HSE gives CsPu(AsO₄)₂ (P3̄) a calculated band gap of 2.57 eV.
r²SCAN gives CaEuCu₂As₂ (P3̄m1) a magnetisation of 0.67 T and a spin polarisation at Fermi level of 93 %.
r2SCAN+rVV10 with HSE06 band edges predicts that P63mc AlN(10-10) on P-3m1 Ce2N2Se(01-11) has a valence offset (film less substrate) of -1.94 eV and a conduction offset (film less substrate) of 1.83 eV.
HSE gives Nb2CoIr3 (C2/m) (remark: doubtful: the cell and its end members may not have kept one structure) an energy of mixing from NbCo2 and NbIr2 in the Fd-3m structure of -255.3 meV/atom.